Within r2SCAN, NiIr (R-3m) is found to have a volume of the conventional unit cell (hexagonal axes, Z = 3) of 76.38 Å³.
Tm3Pt2Ga9 (Immm) was studied in r2SCAN, where its unit cell volume equals 499.2 Å³ and its number of atoms in the cell equals 28.